{"formula": "BaBe₂N₂", "sg": "I4/mcm", "xc": "DFT-r2SCAN", "cell volume V (20 atoms) [Å³]": 268.8}
{"formula": "Ti₂Al₇", "sg": "Fmmm", "xc": "r²SCAN+rVV10", "unit cell volume [Å³]": 569.4, "number of formula units Z": 4}
{"formula": "C₇H₄N₃OTl", "sg": "P2₁/c", "xc": "r²SCAN+rVV10", "conventional cell volume (64 atoms) [Å³]": 769.3}
{"formula": "ordered Al₀.₂₅In₀.₇₅N", "sg": "P4̄3m", "xc": "DFT-PBE", "cell volume V [Å³]": 116.2, "number of atoms in the cell": 8}
{"formula": "Ba₂Zn₅Ge₃", "sg": "Ibam", "xc": "r²SCAN+rVV10", "conventional cell volume [Å³]": 846.8, "number of formula units Z": 4}
{"formula": "In₂Bi₂SSeTe₄", "sg": "Cm", "xc": "rVV10", "unit cell volume [Å³]": 638.1, "number of atoms in the cell": 20}
{"formula": "MgPbSeS", "sg": "I4₁md", "xc": "DFT-PBEsol", "unit cell volume (16 atoms) [Å³]": 374.9}
{"formula": "CsO₃Cl", "sg": "P2₁/m", "xc": "DFT (LDA)", "unit cell volume (10 atoms) [Å³]": 199.2, "volume per atom [Å³]": 19.92}
{"formula": "LaCdAsO", "sg": "P4/nmm", "xc": "DFT-r2SCAN", "volume of the conventional unit cell (8 atoms) [Å³]": 166.4, "volume per atom [Å³]": 20.80}
{"formula": "Pd₃Ge₂", "sg": "Cmcm", "xc": "DFT-r2SCAN", "unit cell volume [Å³]": 316.4, "number of atoms in the cell": 20, "volume per atom [Å³]": 15.82}
{"formula": "Ba₂Sc₂Te₅", "sg": "Pnma", "xc": "DFT-r2SCAN", "volume of the unit cell [Å³]": 1248, "number of atoms in the cell": 36}
{"formula": "stannite copper zinc germanium selenide", "sg": "I4̄2m", "xc": "B3LYP", "cell volume V (Z = 2) [Å³]": 372.5}
{"formula": "Mo₂OsIr₂N", "sg": "P3m1", "xc": "DFT-r2SCAN", "unit cell volume (Z = 1) [Å³]": 78.06}
{"formula": "LaReCN₂", "sg": "P4/mmm", "xc": "DFT-r2SCAN", "conventional cell volume (5 atoms) [Å³]": 63.25}
{"formula": "Zr₂SnGeO₈", "sg": "Cmmm", "xc": "PET-OMAD-S (machine-learned potential)", "volume of the conventional unit cell [Å³]": 282.3, "number of atoms in the cell": 24}
{"formula": "BaPbSn₂O₆", "sg": "P4/mmm", "xc": "LDA+U", "unit cell volume (10 atoms) [Å³]": 134.9, "volume per atom [Å³]": 13.49}